First-principles data

| Crystal | Space group | Theory | Result |
|---|---|---|---|
| rhombohedral BaCa<sub>2</sub>Cu<sub>2</sub>Ge<sub>2</sub> | R-3m | DFT-r2SCAN | energy above hull 60 meV/atom; cohesive energy 3.58 eV/atom; states at Fermi level 0.23 per eV per atom; unenhanced Sommerfeld coefficient 3.78 mJ/(mol K²); density 4.72 g/cm³ |
| Cu3TiS4 | P-43m | DFT-r2SCAN | energy above hull 20 meV/atom; cohesive energy 4.27 eV/atom; states at Fermi level 0.88 per eV per atom; unenhanced Sommerfeld coefficient 16.56 mJ/(mol K²); density 3.77 g/cm³ |
| monoclinic NbNiS<sub>2</sub> | P2<sub>1</sub>/c | r²SCAN+rVV10 | energy above hull 167 meV/atom; cohesive energy 5.31 eV/atom; states at Fermi level 0.16 per eV per atom; unenhanced Sommerfeld coefficient 1.56 mJ/(mol K²); density 5.16 g/cm³ |
| tetragonal ScTi<sub>2</sub>Ni<sub>3</sub> | P4/mmm | DFT-r2SCAN | energy above hull 26 meV/atom; cohesive energy 4.96 eV/atom; states at Fermi level 0.65 per eV per atom; unenhanced Sommerfeld coefficient 9.18 mJ/(mol K²); density 6.16 g/cm³ |
| orthorhombic TaNi<sub>5</sub>Rh<sub>2</sub> | Pbam | DFT-r2SCAN | energy above hull 89 meV/atom; cohesive energy 5.45 eV/atom; states at Fermi level 0.68 per eV per atom; unenhanced Sommerfeld coefficient 12.88 mJ/(mol K²); density 11.51 g/cm³; formation energy with spin-orbit coupling -0.190 eV/atom |
| cubic Zr<sub>4</sub>Ir<sub>2</sub>N | Fd-3m | DFT-r2SCAN | energy above hull 0.0 meV/atom; cohesive energy 7.17 eV/atom; states at Fermi level 0.74 per eV per atom; unenhanced Sommerfeld coefficient 12.11 mJ/(mol K²); density 10.58 g/cm³; formation energy with spin-orbit coupling -1.203 eV/atom |
| tetragonal MoCrSi<sub>4</sub> | P4/mmm | DFT-r2SCAN | energy above hull 21 meV/atom; cohesive energy 4.98 eV/atom; states at Fermi level 0.06 per eV per atom; unenhanced Sommerfeld coefficient 0.84 mJ/(mol K²); density 5.75 g/cm³ |
| tetragonal Ca<sub>2</sub>RhCu<sub>3</sub>Ge<sub>4</sub> | P-4m2 | DFT-r2SCAN | energy above hull 72 meV/atom; cohesive energy 4.14 eV/atom; states at Fermi level 0.43 per eV per atom; unenhanced Sommerfeld coefficient 10.2 mJ/(mol K²); density 6.34 g/cm³ |